Within r2SCAN meta-GGA, tetragonal HfTi₂ZrN₄ (space group P4mm) is found to have a bulk modulus of 264 GPa.
Within r2SCAN meta-GGA, orthorhombic PtCaSi (space group Pnma) is found to have a ρ_calc of 7.83 g/cc, an E_hull (compound itself excluded from the hull) of 61 meV/atom, a cohesive energy (E_coh) of 5.15 eV per atom and an electronic density of states at the Fermi level N(E_F) of 0.44 per eV per atom.
Within r2SCAN meta-GGA, hexagonal Al₄LaBa (space group P6/mmm) is found to have a mean atomic volume of 28.7 Å³/atom.
Within r2SCAN+SOC, hexagonal MoNbN₂ (space group P6₃/mmc) is found to have a mean atomic volume of 10.4 Å³/atom.
Within HSE06+D3(BJ), cubic Au₂S (space group Pn3̄m) (at 2 gigapascals) is found to have a calculated energy gap of 2.82 eV.
Experiment gives unstrained ZnSe (F-43m) an electron mobility of 0.054 m²/(V s) (300 K, Hall mobility, highest value) and a hole mobility of 28 cm²/(V s) (298 K). Within PBEsol on HSE06 bands with spin–orbit coupling, zinc blende ZnSe (+1% isotropic strain within the (001) plane) is found to have an electron mobility averaged over all directions at 300 K of 783.2 cm²/(V s), a mean electron mobility in the plane of strain at 300 K of 785.4 cm²/(V s), a 300 K electron mobility, perpendicular to the plane of strain of 778.8 cm²/(V s), a Tr(μ_h)/3 at T = 300 K of 83.26 cm²/(V s), a μ_h (strain-plane average, 300 K) of 74.27 cm²/(V s) and a μ_p normal to the strained plane at 300 K of 101.2 cm²/(V s).
Within PET-OMat-S (machine-learned potential), rhombohedral WVTaC₂ (space group R3m) (remark: without LO-TO splitting) is found to have a highest-frequency Γ mode without LO–TO splitting of 675 cm-1.
Within spin-polarised G0W0 from HSE06, monoclinic KMn₂O₄B (space group C2) (start: HSE06) is found to have an energy of the lowest unoccupied d state relative to the CBM (G0W0 on HSE06) of 3.05 eV.